First-principles data

## zinc-blende InP (F-43m), Zn on In's site next to a vacancy of In
hybrid DFT (HSE06) results
remark: Zn_In–v_In(0) can rearrange into a lower defect; the host may rearrange around Zn_In–v_In(0); Zn_In–v_In can rearrange into a lower defect; shallow levels aren't counted
max. stable charge state: 0 e

## wurtzite-stannite Cu₂ZnSiS₄(010) with a rhombohedral CdCN₂(112̄0) overlayer
r2SCAN+rVV10 results
ideal work of separation (W_sep): 0.52 J m⁻²
shortest film–substrate distance: 2.03 Å
dipole potential step across the interface: -0.80 eV

## MgZnSnF₆ (P312)
GW (G0W0 from r2SCAN) results
calculated VBM–CBM gap: 6.79 eV

## VPtSe2Te2, sheet, on the lattice of TaPtSe2Te2
DFT-PBEsol results
magnetization M: 0.15 μB per atom

## CSe (Pnma)
MS-PBEl results
remark: doubtful
hole effective mass (harmonic mean over directions): 6.143 m_0

## YbPdZn (Pnma), (001) face, 7.8 Å film
N12 results
work function Φ: 2.41 eV

## Cs₂Ce₂MgSe₆ (C2/m)
r2SCAN+rVV10 results
mean energy of the filled selenium 4p states measured from the valence band edge: -1.06 eV

## cubic K₂SnCl₆(100) with a cubic Ni₃Ge(100) overlayer, coincidence cell 2
r2SCAN+rVV10 results
shortest film–substrate distance: 2.33 Å
dipole potential step across the interface: 1.30 eV